crystal & symmetry & theory & bulk modulus K [GPa] \\
\hline
orthorhombic Zr₃Mg & Cmcm & PET-MAD-S 1.6 (machine-learned potential) & 69 \\
tetragonal Au₄AgCa₃ & P4/mmm & DFT (r2SCAN) & 64 \\
rhombohedral In₂Zn₁₅Ca₂ & R3̄m & DFT (r2SCAN) & 75 \\
tetragonal ZnPd₂Zr₂ & P4/mbm & DFT (r2SCAN) & 138 \\
trigonal strontium metaniobate & P3̄1m & DFT (PBEsol) & 101 \\
orthorhombic lithium tetrathiophosphate & Pmn2₁ & r²SCAN+rVV10 & 35 \\
tetragonal CoSr₂N & P4/mmm & r²SCAN+rVV10 & 56 \\
NaLaNi & Cmcm & DFT (r2SCAN) & 19 \\
tetragonal AgCoTi₄ & P4/mmm & DFT (r2SCAN) & 130 \\
monoclinic IrBiO₄ & C2/c & DFT (r2SCAN) & 109 \\
GaMoO4F & P4/nmm & DFT (r2SCAN) & 108 \\
triclinic C₇H₁₃EuN₂O₁₂ & P1̄ & r²SCAN+rVV10 & 33 \\